- Ta3Ni3BP2 (space group P-62m, No. 189): r2SCAN volume of the conventional unit cell 219.8 Å³, number of formula units Z 2
- Cs3Mn3V4O16 (space group P-1): r2SCAN+U unit cell volume 436.5 Å³, number of formula units Z 1
- BeCdSeTe (space group Pmm2, No. 25): PBEsol unit cell volume (4 atoms) 99.26 Å³
- Sc2O (space group P-3m1, No. 164): PBEsol volume of the unit cell (Z = 1) 45.54 Å³
- LaLuF6 (space group Pmn2_1, No. 31): r2SCAN unit cell volume (Z = 2) 211.5 Å³, volume per atom 13.22 Å³
- BaSrAuN (space group R3m, No. 160): r2SCAN volume of the conventional unit cell (hexagonal axes) 312.5 Å³, number of formula units Z 3, volume per atom 26.04 Å³
- SrMg2As2 (space group P-3m1, No. 164): PBEsol conventional cell volume (Z = 1) 123.1 Å³
- ScTi3Co4Ni4 (space group Cm, No. 8): r2SCAN (remark: doubtful) cell volume (24 atoms) 303.6 Å³, volume per atom 12.65 Å³
- Co2PdPt3Ni2 (space group Amm2, No. 38): EAM (force field) unit cell volume 204.8 Å³, number of formula units Z 2, volume per atom 12.80 Å³
- LaAgCdSb2 (space group P3m1, No. 156): HSE06 volume of the unit cell 143.5 Å³, number of atoms in the cell 5
- TiNbMo2 (space group Imm2): r2SCAN cell volume V 130.6 Å³, number of atoms in the cell 8
- LiAgVF6 (space group P312, No. 149): PBEsol cell volume V 107.9 Å³, number of formula units Z 1
- BaYFe2O5 (space group Pmma): r2SCAN+U cell volume 234.7 Å³, number of atoms in the cell 18
- Au3Ag2In (space group P-6m2, No. 187): WC unit cell volume (6 atoms) 108.2 Å³, volume per atom 18.03 Å³
- YTaO4 (space group I41/amd): PET-MAD-S 1.6+D3(BJ) (machine-learned potential) cell volume 347.8 Å³, number of atoms in the cell 24
- MgPd2Ga (space group Fm-3m, No. 225): PBE cell volume 245.9 Å³, number of atoms in the cell 16
- CaMgCd (space group Pnma, No. 62): r2SCAN unit cell volume (12 atoms) 325.4 Å³
- Mg2Zn3STe4 (space group R3m, No. 160): PET-OMAD-S+D3(BJ) (machine-learned potential) unit cell volume (hexagonal axes) 811.6 Å³, number of atoms in the cell 30
- YScC3N6 (space group Cm, No. 8): r2SCAN cell volume 261.2 Å³, number of atoms in the cell 22
- LiMg14Ti (space group Amm2, No. 38): PBEsol unit-cell volume (Z = 2) 695.8 Å³
- NaErO2 (space group R-3m, No. 166): OFR2 unit cell volume (hexagonal axes, 12 atoms) 159.5 Å³, volume per atom 13.29 Å³
- MnRu3Ga4 (space group P4/mmm, No. 123): PET-OMat-S (machine-learned potential) conventional cell volume 112.1 Å³, number of atoms in the cell 8
- Ge5C (space group P3m1, No. 156): r2SCAN unit cell volume (Z = 1) 115.3 Å³
- ZrPt2SSe5 (space group Cm, No. 8): r2SCAN+D3(BJ) unit cell volume (18 atoms) 402.6 Å³